DFT results

r2SCAN+D3(BJ) run on Hf2Ti2SnS10 (C2/m) finished: cell volume V = 636.6 Å³, number of formula units Z = 2, volume per atom = 21.22 Å³
DFT-r2SCAN run on Ba3SrPa2O9 (No. 164) finished: unit cell volume (15 atoms) = 270.9 Å³, volume per atom = 18.06 Å³
DFT-PBEsol run on ZrTi2 (P-6m2) finished: cell volume = 54.74 Å³, number of atoms in the cell = 3
r2SCAN+U run on Li3Ni3IO8 (No. 166) finished: unit cell volume (hexagonal axes, 45 atoms) = 455.4 Å³
r2SCAN+D3(BJ) run on CdZn2Te3 (No. 157) finished: unit cell volume (12 atoms) = 361.6 Å³
PET-OMat-S (machine-learned potential) run on BaMg2P2 (P-3m1) finished: unit cell volume = 127.3 Å³, number of formula units Z = 1
DFT-PBE run on CdZnO2 (No. 156) finished: cell volume V = 57.98 Å³, number of atoms in the cell = 4
DFT-PBEsol run on AuScO2 (No. 194) finished: unit-cell volume = 108.3 Å³, number of formula units Z = 2
PBE+U run on Sr3Cr2Ge4O14 (No. 1) finished: volume of the conventional unit cell (23 atoms) = 316.7 Å³
r2SCAN+U run on Mg2VO3 (P-3m1) finished: unit cell volume = 57.24 Å³, number of formula units Z = 1
DFT-r2SCAN run on Hf2Ti2N3 (C2/m) finished: conventional cell volume = 168.0 Å³, number of atoms in the cell = 14, volume per atom = 12.00 Å³
DFT-r2SCAN run on TiPN3 (No. 7) finished: conventional cell volume (Z = 2) = 129.9 Å³
MACE-MPA-0 (machine-learned potential) run on Zr2CN (R-3m) finished: volume of the unit cell (hexagonal axes) = 151.2 Å³, number of formula units Z = 3, volume per atom = 12.60 Å³
rev-vdW-DF2 run on PtC2O2Cl2 (No. 28) finished: cell volume = 329.1 Å³, number of formula units Z = 2
DFT-PBEsol run on MnFe4Ni5 (No. 10) finished: unit cell volume (10 atoms) = 107.2 Å³
PBEsol+D3 run on AsPTe3 (No. 10) finished: volume of the unit cell (10 atoms) = 261.1 Å³
MACE-MPA-0 (machine-learned potential) run on CoPt3Ni2V3 (No. 44) finished: conventional cell volume (Z = 2) = 248.0 Å³
PET-OMat-S (machine-learned potential) run on antifluorite Na2Se finished: volume of the conventional unit cell (Z = 4) = 322.2 Å³
SevenNet-0 (machine-learned potential) run on ZrPt2Cu (I4/mmm) finished: volume of the conventional unit cell (Z = 2) = 129.1 Å³
r2SCAN+rVV10 run on Cs3TaS4 (No. 217) finished: volume of the conventional unit cell (Z = 2) = 580.0 Å³
r2SCAN+rVV10 run on MgZnCdSe2Te (No. 8) finished: volume of the unit cell = 662.8 Å³, number of atoms in the cell = 24
DFT-PBEsol run on Au3Ag4Cu2Sb3 (No. 156) finished: conventional cell volume = 221.3 Å³, number of formula units Z = 1
DFT-HSE06 run on Li3Ag3In2Al4Se12 (No. 82) finished: cell volume V = 1202 Å³, number of formula units Z = 2
DFT (LDA) run on SrZn5 (P6/mmm) finished: unit cell volume (6 atoms) = 101.5 Å³, volume per atom = 16.92 Å³